First-principles data

Crystal; Space group; Theory; Result
Ca4Rh5Si3; C2/m; r²SCAN; unit cell volume (Z = 2) 411.1 Å³
Ba6Ti5MnO18; P3m1; PBE+U; "unit-cell volume (Z = 1) 405.9 Å³; volume per atom 13.53 Å³"
HfCoGe; P-62m; r²SCAN; "unit cell volume 134.5 Å³; number of formula units Z 3"
Ca5Pd2Sn; I4/mcm; r²SCAN; unit-cell volume (Z = 4) 897.0 Å³